In₃Se₄ (R3̄m, No. 166)
functional: isotropic Eliashberg theory in r2SCAN
isotropic Eliashberg Tc (r2SCAN, SOC-corrected where applicable): 1.9 K

YSc₂Zr₂N₅ (R3̄m, No. 166), spin-orbit: if heavy
functional: isotropic Eliashberg theory in r2SCAN
isotropic Eliashberg Tc (r2SCAN, SOC-corrected where applicable): 2.4 K

Y₃CS (C2/m, No. 12), spin-orbit: if heavy
functional: isotropic Eliashberg theory in r2SCAN
isotropic Eliashberg Tc (r2SCAN, SOC-corrected where applicable): 0.0 K

WH2 (P63mc), spin-orbit: if heavy
functional: Eliashberg theory (on r2SCAN's linear response, with PBEsol's spin-orbit correction)
isotropic Eliashberg Tc (r2SCAN, SOC-corrected where applicable): 2.0 K
anisotropic Migdal–Eliashberg critical temperature Tc (r²SCAN, SOC-corrected where applicable): 1.9 K
dimensionless e-ph coupling constant: 0.53
logarithmic average phonon frequency ω_log: 18.7 meV
electronic heat capacity coefficient calculated with r2SCAN, after any correction for spin-orbit interaction: 2.46 mJ/(mol K²)
clean-limit London penetration depth (r2SCAN, with any spin-orbit correction): 37 nm